crystal & symmetry & functional & modulus of rigidity (G) [GPa] & elastic modulus (E) [GPa] & ν & crystal density [g/cc] & modulus of hydrostatic compression [GPa] & A^U \\
\hline
Rb2BaMo2O8 & R-3m & r2SCAN meta-GGA & 15.5 & 40.9 & 0.32 & 4.41 & 37.2 & 0.26 \\